CoCu₂Zr [I4/mmm], Co_Cu⁰ center, simulation box of 36 atoms / DFT (r2SCAN) / average outward relaxation of the first-neighbor shell around the defect -0.016 angstrom / maximum displacement of a host atom from its unrelaxed position 0.061 angstrom
Sc7AlN8 [Pmmm], neutral Al-on-Sc antisite (site 4 of 4), 32-atom cell / DFT (r2SCAN) / average outward relaxation of the first-neighbor shell around the defect -0.070 angstrom / maximum displacement of a host atom from its unrelaxed position 0.090 angstrom
Ag₂Ga₂PoSe₃ [C2], v_Po⁰ center, simulation box of 32 atoms / hybrid DFT (HSE06) / average outward relaxation of the first-neighbor shell around the defect -0.096 angstrom / maximum displacement of a host atom from its unrelaxed position 0.840 angstrom
Ge₂IrPt [P2₁/m], v_Ge⁰ center (6-fold site), simulation box of 32 atoms / DFT (r2SCAN) / average outward relaxation of the first-neighbor shell around the defect 0.018 angstrom / maximum displacement of a host atom from its unrelaxed position 0.117 angstrom
C₃Ge₄Si₅ [P3m1], v_C⁰ center (site 2 of 3), simulation box of 36 atoms / DFT (r2SCAN) (remark: doubtful: the result may have an error that comes from the set-up or the analysis) / average outward relaxation of the first-neighbor shell around the defect 0.339 angstrom
CdHg₂Te₃ [Pmm2], v_Cd⁰ center, simulation box of 24 atoms / DFT (r2SCAN) / average outward relaxation of the first-neighbor shell around the defect -0.233 angstrom / maximum displacement of a host atom from its unrelaxed position 0.285 angstrom
AgCa₂Ga₆Sn [P4̄m2], Sn_Ga⁰ center (site 3 of 4), simulation box of 30 atoms / DFT (r2SCAN) / average outward relaxation of the first-neighbor shell around the defect 0.153 angstrom / maximum displacement of a host atom from its unrelaxed position 0.163 angstrom
BiMnPd₅ [P4/mmm], Mn_Bi⁰ center, simulation box of 28 atoms / DFT (PBEsol) / average outward relaxation of the first-neighbor shell around the defect -0.059 angstrom / maximum displacement of a host atom from its unrelaxed position 0.061 angstrom
Hf3C2Si [P63/mmc], neutral Hf vacancy (6-fold site), 36-atom cell / DFT (r2SCAN) / average outward relaxation of the first-neighbor shell around the defect 0.138 angstrom / maximum displacement of a host atom from its unrelaxed position 0.139 angstrom
Ti5VC3 [Cmmm], neutral Ti vacancy (site 3 of 4), 36-atom cell / DFT (r2SCAN) / average outward relaxation of the first-neighbor shell around the defect 0.023 angstrom / maximum displacement of a host atom from its unrelaxed position 0.088 angstrom
Al₃CuRu₂ [P4/nmm], v_Al⁰ center (8-fold site), simulation box of 24 atoms / DFT (r2SCAN) / average outward relaxation of the first-neighbor shell around the defect -0.074 angstrom / maximum displacement of a host atom from its unrelaxed position 0.080 angstrom
Cu3PSe4 [P-43m], neutral Se-on-P antisite, 32-atom cell / DFT (r2SCAN) / average outward relaxation of the first-neighbor shell around the defect 0.269 angstrom / maximum displacement of a host atom from its unrelaxed position 0.269 angstrom
BC₃Hf₄ [Pm3̄m], v_Hf⁰ center (next to 6 C), simulation box of 32 atoms / DFT (r2SCAN) / average outward relaxation of the first-neighbor shell around the defect 0.113 angstrom / maximum displacement of a host atom from its unrelaxed position 0.113 angstrom
BiMgO₆Rh₂ [R3], v_Rh⁰ center (site 1 of 2), simulation box of 40 atoms / DFT (r2SCAN) / average outward relaxation of the first-neighbor shell around the defect 0.098 angstrom / maximum displacement of a host atom from its unrelaxed position 0.257 angstrom
Hf5TiC2N4 [P-3m1], neutral Ti-on-Hf antisite (site 2 of 3), 36-atom cell / DFT (r2SCAN) / average outward relaxation of the first-neighbor shell around the defect -0.008 angstrom / maximum displacement of a host atom from its unrelaxed position 0.033 angstrom
ordered Sn₀.₁₂₅Si₀.₈₇₅ [P2₁/m], v_Si⁰ center (site 6 of 7), simulation box of 32 atoms / DFT (r2SCAN) / average outward relaxation of the first-neighbor shell around the defect -0.233 angstrom / maximum displacement of a host atom from its unrelaxed position 0.609 angstrom
Al₂CoMn [Fm3̄m], v_Al⁰ center, simulation box of 32 atoms / DFT (r2SCAN) / average outward relaxation of the first-neighbor shell around the defect -0.326 angstrom / maximum displacement of a host atom from its unrelaxed position 0.707 angstrom
Zr10NiSnSb4 [C2], neutral Sn-on-Zr antisite (6-fold site), 32-atom cell / DFT (r2SCAN) / average outward relaxation of the first-neighbor shell around the defect 0.094 angstrom / maximum displacement of a host atom from its unrelaxed position 0.188 angstrom
AlAu₅ [P6̄2m], Al_Au⁰ center (next to 2 Al and 10 Au), simulation box of 36 atoms / DFT (PBEsol) / average outward relaxation of the first-neighbor shell around the defect -0.038 angstrom / maximum displacement of a host atom from its unrelaxed position 0.219 angstrom
Ga₃Sb₃Sc₁₀ [P6̄2m], v_Sb⁰ center, simulation box of 32 atoms / DFT (r2SCAN) / average outward relaxation of the first-neighbor shell around the defect -0.042 angstrom / maximum displacement of a host atom from its unrelaxed position 0.090 angstrom
Na2MnSnSe4 [I-4], neutral Na vacancy (site 1 of 2), 32-atom cell / DFT (r2SCAN) / average outward relaxation of the first-neighbor shell around the defect -0.223 angstrom / maximum displacement of a host atom from its unrelaxed position 0.565 angstrom
Ca₂Rh [I4/mcm], v_Ca⁰ center, simulation box of 24 atoms / DFT (r2SCAN) / average outward relaxation of the first-neighbor shell around the defect 0.099 angstrom / maximum displacement of a host atom from its unrelaxed position 0.522 angstrom
CaGe₂MgNi [I4̄m2], v_Ni⁰ center, simulation box of 25 atoms / DFT (r2SCAN) / average outward relaxation of the first-neighbor shell around the defect 0.217 angstrom / maximum displacement of a host atom from its unrelaxed position 0.218 angstrom
Ge₃Ir₄La₂Ti [P4̄m2], v_Ge⁰ center (4-fold site), simulation box of 30 atoms / DFT (r2SCAN) / average outward relaxation of the first-neighbor shell around the defect -0.053 angstrom / maximum displacement of a host atom from its unrelaxed position 0.056 angstrom